| formula | Sommerfeld coefficient [mJ/(mol K²)], lab-measured |
|---|---|
| PbMo6S8 (normal state, approximate) | 105 |
| UIr3 (Pm-3m, polycrystal, AuCu3 type) | 19.52 |
| CeSi1.90 (zero field, at 0 K) | 188 |
| Mo0.9Re0.1 (Im-3m, bcc) | 2.6 |